Calculated properties

Crystal	Space group	Case	Theory	Remark	Result	measured
CoNb2S6	P-1	-	r²SCAN+rVV10	-	crystallographic density D_x 4.24 g/cm^3	-
silicon lanthanum scandium oxide glass (La/(Si+La+Sc) = 0.21, Sc/(Si+La+Sc) = 0.14)	-	-	a learned potential	-	dens. 3.368 g/cm^3; number density (ρ_N) 69.086 atoms/nm³; mean coordination of the cations 4.864	-
C7H6As2	P21	-	HSE06+D3	-	crystallographic density D_x 2.079 g/cm^3; mean nearest-neighbour distance 1.231 Å; unit cell dimension a 8.074 Å; b 6.074 Å; unit-cell edge length c 8.513 Å; lattice angle β of the conventional cell 113.3 °	-
Hf4Co2NiPt	Pmm2	-	r2SCAN	-	crystallographic density D_x 13.74 g/cm^3; mean nearest-neighbour distance 2.616 Å; unit cell dimension a 3.252 Å; b 4.134 Å; unit-cell edge length c 19.52 Å; average nearest-neighbor distance at the 9-coordinate Pt site 2.742 Å	-
HfNb5Ta2	P4/mmm	spin polarisation off	r2SCAN	-	crystallographic density D_x 11.26 g/cm^3; cohesive energy (E_coh) 6.76 eV per atom; electronic DOS g(E_F) 1.484 per eV per atom	-
Al3La4O10	I4/mmm	-	r2SCAN	-	crystallographic density D_x 6.68 g/cm^3; E_hull (compound itself excluded from the hull) 45 meV/atom; cohesive energy (E_coh) 6.75 eV per atom; electronic DOS g(E_F) 0.14 per eV per atom	-
CrF10Mn4	R-3m	-	r²SCAN+U	-	crystallographic density D_x 4.42 g/cm^3	-
BaSbI	P21/m	-	r²SCAN+rVV10	-	crystallographic density D_x 5.67 g/cm^3; E_hull (compound itself excluded from the hull) -38 meV/atom; cohesive energy (E_coh) 3.70 eV per atom; electronic DOS g(E_F) 0.00 per eV per atom	-
Hg2La	P6/mmm	-	r2SCAN	-	crystallographic density D_x 11.26 g/cm^3; E_hull (compound itself excluded from the hull) -23 meV/atom; cohesive energy (E_coh) 2.20 eV per atom; electronic DOS g(E_F) 0.70 per eV per atom	-
PbO2	Pbca	-	r2SCAN	-	crystallographic density D_x 9.01 g/cm^3; E_hull (compound itself excluded from the hull) 51 meV/atom; cohesive energy (E_coh) 3.75 eV per atom	PbO2 (plattnerite, P42/mnm): density 9.64 g/cm³; PbO2 (rutile, P42/mnm): cohesive energy 232.3 kcal/mol
SiMgON glass (22.2 at.% Si, 18.2 at.% Mg, 53.7 at.% O and 6 at.% N)	-	-	r²SCAN+rVV10	a learned potential made the glass	dens. 2.736 g/cm^3; Young modulus 105.635 GPa; average cation coordination 4.346; average bond length 1.837 Å; formation energy -2.781 eV per atom	-
AsAuO2	C2/m	-	PBEsol	-	crystallographic density D_x 8.569 g/cm^3; mean nearest-neighbour distance 1.914 Å; unit cell dimension a 12.25 Å; b 3.061 Å; unit-cell edge length c 6.328 Å; lattice angle β of the conventional cell 96.88 °	-
B2 TiCo	Pm-3m	no spin	r2SCAN	-	crystallographic density D_x 6.90 g/cm^3; cohesive energy (E_coh) 4.95 eV per atom; electronic DOS g(E_F) 1.413 per eV per atom	-
Se-Si glass (22 at.% Si, balance Se)	-	-	r²SCAN+rVV10	a learned potential made the glass	dens. 3.589 g/cm^3; Young modulus 11.236 GPa; mean coordination number (MCN) 2.440; average bond length 2.309 Å; formation energy -0.252 eV per atom	-
aluminum hafnium lanthanum oxide glass (Al0.76Hf0.18La0.06O1.59)	-	-	r²SCAN+rVV10	a learned potential made the glass	dens. 4.846 g/cm^3; Young modulus 143.658 GPa; average cation coordination 5.115; average bond length 1.943 Å; formation energy -3.361 eV per atom	-
tin gallium tungsten zinc oxide glass (Ga/(Sn+Ga+W+Zn) = 0.12, W/(Sn+Ga+W+Zn) = 0.11, Zn/(Sn+Ga+W+Zn) = 0.1)	-	-	r²SCAN+rVV10	a learned potential made the glass	dens. 6.537 g/cm^3; Young modulus 105.760 GPa; average cation coordination 5.583; average bond length 2.022 Å; formation energy -1.814 eV per atom	-
MgO4PRb	Pna21	-	r2SCAN	-	crystallographic density D_x 3.06 g/cm^3	-
B8Mg24N24Ni	P3m1	spin polarisation off	r2SCAN	-	crystallographic density D_x 2.51 g/cm^3; cohesive energy (E_coh) 4.65 eV per atom; electronic DOS g(E_F) 0.08 per eV per atom	-
Dy2Ge2O7 pyrochlore	-	-	r2SCAN	-	crystallographic density D_x 7.95 g/cm^3; E_hull (compound itself excluded from the hull) -48 meV/atom	-
Co2MnSe4	C2/m	-	r²SCAN+rVV10	-	crystallographic density D_x 6.52 g/cm^3; E_hull (compound itself excluded from the hull) 40 meV/atom; cohesive energy (E_coh) 3.94 eV per atom; electronic DOS g(E_F) 0.20 per eV per atom	-
aluminum lutetium hafnium silicon oxide glass (Lu/(Al+Lu+Hf+Si) = 0.21, Hf/(Al+Lu+Hf+Si) = 0.18, Si/(Al+Lu+Hf+Si) = 0.09)	-	-	r²SCAN+rVV10	a learned potential made the glass	mass density ρ_m 5.79 g/cm^3	-
V6RhCu	Pm-3	-	r2SCAN	-	crystallographic density D_x 7.50 g/cm^3; E_hull (compound itself excluded from the hull) 34 meV/atom; cohesive energy (E_coh) 4.84 eV per atom; electronic DOS g(E_F) 0.87 per eV per atom	-
Te-Ge-Sb-Se glass (30 at.% Ge, 16 at.% Sb and 6 at.% Se, balance Te)	-	-	r²SCAN+rVV10	a learned potential made the glass	dens. 5.584 g/cm^3; Young modulus 25.559 GPa; mean coordination number (MCN) 2.830; average bond length 2.754 Å; formation energy 0.021 eV per atom	-
Tl3Zr	I4/mmm	-	r²SCAN+rVV10	-	crystallographic density D_x 12.24 g/cm^3; E_hull (compound itself excluded from the hull) 101 meV/atom; cohesive energy (E_coh) 3.26 eV per atom; electronic DOS g(E_F) 0.394 per eV per atom	-